Computed values

Formula  Symmetry  System  Method  Remark  Result
Mg3HgO4  Pmn21  -  r2SCAN  -  NLO coefficient d_powder 3.46 pm/V; maximum SHG coefficient d for parallel pump and harmonic polarizations 8.29 pm/V; Miller's ratio 0.156 pm/V
Pb₄SnSe₅  R3̄m  at a pressure of 4.5 GPa  PBEsol  -  mean atomic volume 26.1 Å³/atom
C₁₈H₁₀F₂N₂O₄  P1̄  at a pressure of 1 GPa  LDA  -  density of states within about 0.4 eV of the Fermi energy 0.075 states/eV per atom
CaYMgIn  F4̄3m  -  r2SCAN  -  elastic constant C11 63.1 GPa; elastic constant C12 33.8 GPa; elastic constant C44 46.1 GPa
Al(100) [Fm3̄m] contact to CdZnTe₂(001) [P4̄m2] [zincblende (100)]  -  -  r2SCAN+rVV10 with HSE06 band edges  this method failed a lab check: a barrier's change between two metals on one substrate  electron barrier height 0.826 eV; hole barrier height 0.704 eV
CoTa₂S₆  C2/m  -  r2SCAN+rVV10  -  Weiss temperature θW 112 K
LiBeH₃  C2  -  r2SCAN  -  H₂ removal energy averaged over the entire H₂ content 0.92 eV per molecule; relative mass loss Δm/m0 on full H₂ removal 15.94 %
ZrPd₂Si₃  I4/mmm  -  r2SCAN  -  mean atomic volume 16.2 Å³/atom
Ni3AlSi  C2/m  -  r2SCAN  -  electric field gradient Vzz at Al 0.44 ×10²¹ V/m²; η of the EFG at Al 0.56; unsigned quadrupole coupling constant (QCC) of Al 1.56 MHz; highest Al NQR frequency 0.445 MHz; electric field gradient Vzz at Si 2.53 ×10²¹ V/m²; η of the EFG at Si 0.37
Eu₃InO  Pm3̄m  -  r2SCAN+rVV10  -  elastic constant C11 80.3 GPa; elastic constant C12 39.5 GPa; elastic constant C44 31.3 GPa
(100)-oriented Fe₂TiAl surface  Fm3̄m  top layer TiAl, then 2 Fe  r2SCAN  -  work function 3.50 eV
BaAg2SiSe2Te2  Fmm2  -  MACE-MPA-0 (machine-learned potential)  without LO-TO splitting  highest Γ-point phonon frequency 367 cm⁻¹
Ti₄Mn₃Pd  P4/mmm  +0.8% [110] uniaxial strain  PBEsol  -  calculated electronic band gap 0.00 eV
Nb  Im-3m  -  r2SCAN  -  DOS(EF) 1.42 per eV per atom
La4IrSeS2  P2/m  +1.2% uniaxial strain along [001]  r2SCAN  -  mean atomic volume 27.2 Å³/atom
CaCu₂S₂  P3̄m1  Hᵢ  DD-RSH-CAM  -  donor level (+1/0) above Ev 1.34 eV; donor level (+1/0) below Ec 1.61 eV; acceptor level (0/−1) above Ev 1.50 eV; acceptor level (0/−1) below Ec 1.45 eV
Ba₂AlGeP  P2₁/m  -  r2SCAN+rVV10  -  n(Ba 5p) per atom summed over filled states 6.0; barycentre of the filled part of the Ba 5p band referenced to the valence band edge Ev -13.37 eV; n(Al 3p) per atom summed over filled states 2.1; n(Ge 4s) per atom summed over filled states 1.5; barycentre of the filled part of the Ge 4s band referenced to the valence band edge Ev -7.62 eV; n(Ge 4p) per atom summed over filled states 3.7
TiVN₂  P4/mmm  neutral Vac_Ti, titanium-rich environment  r2SCAN  -  formation energy before geometry optimization 4.74 eV; total moment difference (final − initial) 0.0 μ_B
Fe(PO4)F  C2/c  -  r2SCAN+U  -  electric field gradient Vzz at Fe -2.89 ×10²¹ V/m²; η of the EFG at Fe 0.54; electric field gradient Vzz at P 1.09 ×10²¹ V/m²; η of the EFG at P 0.43; electric field gradient Vzz at F 11.8 ×10²¹ V/m²; η of the EFG at F 0.20
AuAlSiTe₄  I4̄  temperature: 600, bands: hse06, carriers: holes, doping: 19  phonons at Γ and the response to a field (r2SCAN+rVV10)  -  static permittivity entered in the AMSET transport calculation 12.3; effective phonon energy for polar optical scattering 25 meV
NaAg₂SbO₄  P4₁22  -  r2SCAN  -  theoretical density 6.50 g/cm^3; ΔE vs. competing phases 27 meV/atom; E_coh 3.74 eV/atom
YWC₂  Pnma  -  r2SCAN  -  distance between the nearest tungsten and carbon atoms 2.02 Å; distance between the nearest yttrium and carbon atoms 2.46 Å
Hg4CdSe2Te3  Imm2  -1% biaxial strain in the (010) plane  HSE06  -  energy difference ΔE with respect to the unstrained lattice 1.565 meV/atom; average in-plane normal stress (+ tensile, − compressive) -0.755 GPa
La₅Au₃Al₁₇  I4mm  -  r2SCAN  -  spectral reflectance R(λ) at 450 nm 59 %; spectral reflectance R(λ) at 550 nm 58 %; spectral reflectance R(λ) at 633 nm 60 %; spectral reflectance R(λ) at 650 nm 60 %